Computed values

When Tl2ZrI5Cl (I4mm) is calculated with r²SCAN+rVV10, the electron density-of-states effective mass is 1.4 m_e, the conduction-band effective DOS at room temperature is 4.1e+19 cm^-3, the energy offset of the second conduction band from the first is 0.22 eV, the effective mass of a hole (m*h) is 0.76 m_e, the mdh* is 2.4 m_e and the effective valence band density of states (300 K) is 9.1e+19 cm^-3.
When La3As2P (P-3m1, trigonal) is calculated with DFT-PBEsol, the frequency of the lowest Γ-point optical mode (negative values denote imaginary frequencies) is 83.96 cm^-1.
When Ba4InSn3 (Pmm2) is calculated with DFT-r2SCAN, the indium electric field gradient (Vzz) is 4.18 ×10²¹ V/m², the In quadrupolar asymmetry parameter ηQ is 0.36, the In NQCC (absolute value) is 78.0 MHz and the highest NQR transition frequency for In is 12.9 MHz.
When Ba2MgBi2 (Cmc2_1, orthorhombic) is calculated with r²SCAN + SOC (remark: The undoped crystal's own electrons and holes change the coefficient by 10 μV/K or more up to 10¹⁸ per cm³ at 600 K and up to 10¹⁹ at 900 K, and the second set's often at heavier doping and lower temperature too. Those values hang on the gap, and on giving electrons and holes the same relaxation time. r2SCAN usually makes a gap too narrow. HSE06 gives these bands a gap of 0.47 eV), the undoped electrical conductivity over relaxation time along the a axis at room temperature is 0.00017 ×10¹⁸ per Ω m s, the undoped electrical conductivity over relaxation time along the a axis at 600 K is 0.055 ×10¹⁸ per Ω m s, the undoped electrical conductivity over relaxation time along the a axis at 900 K is 0.50 ×10¹⁸ per Ω m s, the intrinsic σ/τ along b at room temperature is 7.1e-05 ×10¹⁸ per Ω m s, the intrinsic σ/τ along b at 600 K is 0.019 ×10¹⁸ per Ω m s and the intrinsic σ/τ along b at 900 K is 0.15 ×10¹⁸ per Ω m s.
We ran DFT-r2SCAN on Ba2AuSi (Cmcm, orthorhombic) and found that its position of the reflectivity dip is 600 nm and its reflectance at the dip is 34 %.
When electron carriers in davanite (K2TiSi6O15) is calculated with HSE06 + SOC (remark: The electrons are so heavy that they may hop rather than move in bands, which the calculation assumes), the thermopower S with 1e+18 carriers/cm³ at room temperature is -748 uV/K, the thermopower S with 1e+19 carriers/cm³ at room temperature is -550 uV/K, the thermopower S with 1e+20 carriers/cm³ at room temperature is -351 uV/K and the thermopower S with 1e+21 carriers/cm³ at room temperature is -149 uV/K.
When ZrTa3Mn4 (Im-3m, cubic) (double counting: fixed, bands: r2scan, kelvin: 600) is calculated with r²SCAN+DMFT at 600 K with a fixed double counting, paramagnetic, the paramagnetic DMFT band gap is 0.0 eV.
We ran DFT-r2SCAN on Sc2CrAgC (P4/mmm, tetragonal) and found that its average Bader charge of Sc is 1.62 e, its average Bader charge of Cr is 0.51 e, its average Bader charge of Ag is -1.63 e and its average Bader charge of C is -2.11 e.
When Sr3Mn2TiO9 (P-3m1, trigonal) (T/K = 300) is calculated with r²SCAN+U, the frequency below which phonons contribute 50% of κL in 100 nm grains is 151 cm^-1 and the frequency below which phonons contribute 90% of κL in 100 nm grains is 370 cm^-1.
We ran DFT-r2SCAN on Ti4VPd (C2/m, monoclinic) and found that its formation energy per atom is -0.2 eV/atom.
When RbAu(IO3)4 (C2, monoclinic) (T/K = 300) is calculated with DFT-r2SCAN, the median speed of the phonons responsible for heat conduction along the easiest heat-flow direction is 1.1 km/s and the τ_median of heat carriers along the axis of largest κ is 6.2 ps.
When PbZnTi2O6 (C2/c, monoclinic) is calculated with r²SCAN shifted to the HSE06 gap, the photon energy hν at the 1 per micron onset of direct absorption is 4.09 eV, the calculated optical absorption onset relative to Eg is 0.13 eV, the photon energy hν at the 10 per micron onset of direct absorption is 4.44 eV, the optical absorption coefficient for vertical transitions at a wavelength of 589 nm is 0.00 per μm and the η_max of an ideal 0.5 μm thick solar cell (direct transitions only) is 0.0 %.
We ran r²SCAN+rVV10 on BaLa2Se4 (Pnma, orthorhombic) (T/K = 600) and found that its intragranular κ_lat along the a axis (grain size 100 nm) is 0.59 W/m-K, its b-axis lattice thermal conductivity of a single 100 nm grain is 0.96 W/m-K and its grain-interior phonon thermal conductivity parallel to c at 100 nm grain size is 0.62 W/m-K.
When K4CuNi3F12 (I4/mmm, tetragonal) is calculated with r²SCAN+U, the E_hull is 8 meV per atom and the calculated density is 4.00 g/cm3.
We ran r²SCAN+rVV10 on Y5Cu2Te2 (Cmce, orthorhombic) and found that its N(EF) including spin-orbit coupling is 0.68 per eV per atom.
When Mg2ZnO3 (Immm, orthorhombic) is calculated with DFT-PBEsol, the calculated band-gap energy is 1.3 eV.
When ordered In0.75Al0.25P0.25Sb0.75 (Amm2, orthorhombic) is calculated with rVV10, the formation energy per atom is -0.1 eV/atom.
When Zn6S2Te3Se (P1) (at 4 GPa) is calculated with r²SCANh, the calculated minimum direct band gap is 2.481 eV.
When lutetium stannate (Lu2Sn2O7) (P4_12_12, tetragonal) is calculated with G0W0 from r²SCAN (with r²SCAN's spin-orbit coupling added), the calculated min. direct gap (G0W0, incl. SOC) is 4.80 eV and the calculated minimum direct gap minus fundamental gap from G0W0 with spin-orbit coupling is 0.06 eV.
When Rb2PdF3Br (Amm2) is calculated with DFT-r2SCAN (remark: doubtful), the CBM effective mass is 1.56 m_e.
We ran DFT-r2SCAN on LaBTeO5 (Pbca, orthorhombic) and found that its calculated band-gap energy is 4.4 eV.
We ran r²SCAN+rVV10 and r²SCAN on ZnGaAlTe3Se (P1, triclinic) and found that its square of the largest thickness-shear coupling factor k is 0.2 %, its largest effective transverse piezoelectric coefficient of a clamped film is 0.07 C/m2 and its largest energy harvesting figure of merit e31,f²/ε is 0.06 GPa.
We ran DFT-r2SCAN on Pd2AuSb (Fm-3m, cubic) and found that its average Bader charge of Pd is -0.15 e, its average Bader charge of Au is -0.25 e and its average Bader charge of Sb is 0.56 e.
We ran HSE12s on Sr3Al (P4/mmm) and found that its bulk elastic modulus is 17 GPa.
We ran r²SCAN with HSE06 band edges on Na on Pd's site in Na2PdO2 (Immm) (in the growth that favours it most) and found that its formation energy ΔEf with the Fermi level at the center of the bandgap is 0.05 eV.
We ran DFT-r2SCAN on Ag2BO2F (Cmcm) and found that its calculated direct band gap is 1.52 eV.
We ran DFT-r2SCAN on a neutral H vacancy in KLiWO4·H2O (Pbca) (site 8c at 0.25 0.64 0.47, H-rich) and found that its E_f (unrelaxed) is 3.26 eV and its change in total magnetic moment is 1 μB.
When TiMnRu2 (Fm-3m, cubic) is calculated with DFT-r2SCAN, the free-carrier plasma frequency is 3.49 eV, the rms Fermi velocity ⟨v_F²⟩^(1/2) is 3.04 ×10⁵ m/s and the product of electrical resistivity ρ and carrier mean free path λ is 13.2 ×10⁻¹⁶ Ω m².
When Sr2LaSbO6 (Fm-3m, cubic) is calculated with DFT-r2SCAN, the distance between the nearest antimony and oxygen atoms is 1.97 angstrom, the distance between the nearest lanthanum and oxygen atoms is 2.31 angstrom and the distance between the nearest strontium and oxygen atoms is 3.03 angstrom.
We ran DFT-r2SCAN on FrPtIO6 (P312) and found that its E_hull is 3 meV per atom, its calculated density is 6.48 g/cm3 and its energy of formation including the spin-orbit interaction is -0.757 eV/atom.
When Y2Zr3Ni2 (C2/m, monoclinic) is calculated with DFT-r2SCAN, the ħω_p (intraband, unscreened) is 2.89 eV, the minimum principal-axis bare plasma energy ħω_p,min is 2.20 eV, the lowest plasmon energy ħω_pl is 13.90 eV, the −ε′/ε″ (633 nm) is 0.05, the total solar absorptance of an opaque surface is 41 % and the T_lum (film thickness 10 nm) is 23 %.
We ran r²SCAN+rVV10 on NaGaGeTe3 (Cmcm, orthorhombic) and found that its free-carrier plasma frequency is 0.67 eV, its rms Fermi velocity ⟨v_F²⟩^(1/2) is 3.90 ×10⁵ m/s, its product of electrical resistivity ρ and carrier mean free path λ is 461 ×10⁻¹⁶ Ω m², its minimum plasma frequency is 0.33 eV, its largest intraband plasma frequency is 0.91 eV and its ρ0λ along the best axis is 281 ×10⁻¹⁶ Ω m².